According to AM05, CsLiSnBr4Cl2 (#5) has a volume of the unit cell of 661.5 Å³, a number of formula units Z of 2 and a volume per atom of 36.75 Å³. According to r2SCAN meta-GGA, Hf2CS MAX phase has a volume of the unit cell (8 atoms) of 118.8 Å³. According to HSEsol, Cs2SnP2 (Ibam) has a volume of the unit cell of 722.6 Å³ and a number of atoms in the cell of 20. At the r2SCAN+rVV10 level, Pu3Sb (#221) shows a volume of the unit cell of 105.8 Å³, a number of atoms in the cell of 4 and a volume per atom of 26.46 Å³. According to r2SCAN+rVV10, LiAg2IrCl8 (#10) has a volume of the unit cell of 264.5 Å³, a number of formula units Z of 1 and a volume per atom of 22.04 Å³. At the GGA-PBEsol level, Ba3TiMoO8 (#160) shows a volume of the unit cell (hexagonal axes, Z = 3) of 643.1 Å³. At the PET-OMAD-S (machine-learned potential) level, Na2InPb (#194) shows a volume of the unit cell (Z = 2) of 239.8 Å³ and a volume per atom of 29.98 Å³. According to r2SCAN meta-GGA, Li2Sc3P3S (#160) has a volume of the unit cell (hexagonal axes) of 478.7 Å³ and a number of atoms in the cell of 27. At the r2SCAN+U level, rock-salt manganese(II) oxide (#225) shows a volume of the unit cell of 87.68 Å³ and a number of atoms in the cell of 8. At the PET-MAD-S 1.6 (machine-learned potential) level, silica (SiO2) (#72) shows a volume of the unit cell (Z = 12) of 465.9 Å³. At the MACE-MPA-0 (machine-learned potential) level, AlB2-type LuB2 (P6/mmm) shows a volume of the unit cell (Z = 1) of 33.45 Å³ and a volume per atom of 11.15 Å³. According to GGA-PBEsol, Ta4MnRu (#59) has a volume of the unit cell (Z = 2) of 188.2 Å³ and a volume per atom of 15.69 Å³. At the GGA-PBEsol level, chalcopyrite CdGeAs2 (I-42d) shows a volume of the unit cell of 399.4 Å³ and a number of atoms in the cell of 16. At the r2SCAN meta-GGA level, CsCl-type EuCd shows a volume of the unit cell (2 atoms) of 59.64 Å³. According to r2SCAN meta-GGA, Fe2PdCo6 (#12) has a volume of the unit cell of 208.7 Å³ and a number of atoms in the cell of 18. According to r2SCAN meta-GGA, Sc3Co2Al (#227) has a volume of the unit cell of 1626 Å³ and a number of atoms in the cell of 96.